* Sc3Mg4Al (Immm), (001) surface, ending in Mg over Sc and, on the other side, ending in Mg over Mg: DFT (r2SCAN) averaged surface energy E_surf 0.92 J m⁻², mean tensile surface stress averaged over in-plane directions 0.4 N/m
* intermetallic Y₃RuPd₂(100) surface (P4/mmm, tetragonal), 3 Y termination above RuPd₂ and, on the other side, RuPd₂ termination above 3 Y: DFT (r2SCAN) averaged surface energy E_surf 1.78 J m⁻², mean tensile surface stress averaged over in-plane directions 0.4 N/m
* copper gallium ditelluride(0001) surface (R3m, rhombohedral), Cu termination above Te and, on the other side, Te termination above Ga: r²SCAN+rVV10 averaged surface energy E_surf 0.30 J m⁻², mean tensile surface stress averaged over in-plane directions 0.0 N/m
* lutetium gold silicide LuAuSi (P6̄m2, hexagonal), (101̄0) face, Au termination above Si and, on the other side, Lu termination above Si: DFT (r2SCAN) averaged surface energy E_surf 1.69 J m⁻², mean tensile surface stress averaged over in-plane directions -0.1 N/m
* intermetallic NiCu₃(110) surface (Cmmm, orthorhombic), NiCu termination above 2 Cu and, on the other side, 2 Cu termination above NiCu: DFT (r2SCAN) averaged surface energy E_surf 1.76 J m⁻², mean tensile surface stress averaged over in-plane directions 2.2 N/m
* La-123 (LaBCO), (001) face, Cu termination above 2 O and, on the other side, Ba termination above O: DFT (r2SCAN) averaged surface energy E_surf 0.86 J m⁻², mean tensile surface stress averaged over in-plane directions 1.8 N/m
* intermetallic ScPd₂Zn₃(112̄0) surface (P6/mmm, hexagonal), ScPd₂Zn termination above 2 Zn and, on the other side, 2 Zn termination above ScPd₂Zn: DFT (r2SCAN) averaged surface energy E_surf 1.31 J m⁻², mean tensile surface stress averaged over in-plane directions 1.6 N/m
* La3HfBi5 (P63/mcm), (0001) surface, ending in La3Bi3 over HfBi2 and, on the other side, ending in HfBi2 over La3Bi3: r²SCAN+rVV10 averaged surface energy E_surf 1.04 J m⁻², mean tensile surface stress averaged over in-plane directions 0.4 N/m
* copper scandium sulfide CuScS₂ (P3m1, trigonal), (101̄3) face, a half-occupied layer of Cu termination above S: DFT (r2SCAN) averaged surface energy E_surf 0.65 J m⁻², mean tensile surface stress averaged over in-plane directions 0.4 N/m
* HoNiAl (P-62m), (0001) surface, ending in Ho3Ni over Ni2Al3 and, on the other side, ending in Ni2Al3 over Ho3Ni: DFT (r2SCAN) averaged surface energy E_surf 1.70 J m⁻², mean tensile surface stress averaged over in-plane directions 1.2 N/m
* L12 Rh₃Zr(100) surface, ZrRh termination above 2 Rh and, on the other side, 2 Rh termination above ZrRh: DFT (r2SCAN) averaged surface energy E_surf 2.50 J m⁻², mean tensile surface stress averaged over in-plane directions 2.2 N/m
* iron mononitride(331) surface (F4̄3m, cubic), Fe termination above N and, on the other side, N termination above Fe: DFT (r2SCAN) averaged surface energy E_surf 1.75 J m⁻², mean tensile surface stress averaged over in-plane directions 0.7 N/m
* InSbS2 (R-3m), (0001) surface, ending in Sb over S and, on the other side, ending in S over In: r²SCAN+rVV10 averaged surface energy E_surf 0.62 J m⁻², mean tensile surface stress averaged over in-plane directions -0.2 N/m
* tin germanide SnGe (F4̄3m, cubic), (100) face, Ge termination above Sn and, on the other side, Sn termination above Ge: DFT (r2SCAN) averaged surface energy E_surf 0.84 J m⁻², mean tensile surface stress averaged over in-plane directions 0.5 N/m
* Pd4S (P-421c), (101) surface, ending in half a plane of Pd over Pd and 2 S and, on the other side, ending in half a plane of Pd over Pd and 2 Pd: DFT (r2SCAN) averaged surface energy E_surf 1.31 J m⁻², mean tensile surface stress averaged over in-plane directions 1.3 N/m
* praseodymium ruthenium antimonide PrRu₄Sb₁₂ (Im3̄, cubic), (211) face, Sb termination above PrRu (out of PrRu₂) and Sb and, on the other side, Ru (out of PrRu₂) termination above Sb: DFT (r2SCAN) averaged surface energy E_surf 1.13 J m⁻², mean tensile surface stress averaged over in-plane directions 0.3 N/m